DFT results

r2SCAN+D4 gives CH3SeCl3 in P-1 a cell volume V of 287.8 Å³ and a number of atoms in the cell of 16.
SCAN gives tetragonal GeO₂ a cell volume V (Z = 2) of 56.40 Å³ and a volume per atom of 9.401 Å³.
r2SCAN+rVV10 predicts that cubic CoRuMnV in #216 has a cell volume V of 202.1 Å³ and a number of formula units Z of 4.
GGA-PBEsol gives rhombohedral Fe₂AgIO₆ in #146 a cell volume V (hexagonal axes, Z = 3) of 359.3 Å³ and a volume per atom of 11.98 Å³.
optPBE-vdW gives BaMoS4 in I41/a a cell volume V of 694.5 Å³ and a number of atoms in the cell of 24.
HSE predicts that tetragonal InAgNi₂ in #123 has a cell volume V of 57.66 Å³ and a number of atoms in the cell of 4.
PET-MAD-S 1.6+D3(BJ) (machine-learned potential) predicts that triclinic SnNa₄O₄ in #2 has a cell volume V (Z = 2) of 261.3 Å³ and a volume per atom of 14.52 Å³.
GGA-PBEsol predicts that Ba2Sr2Bi2S in I4/mmm has a cell volume V of 545.1 Å³, a number of formula units Z of 2 and a volume per atom of 38.93 Å³.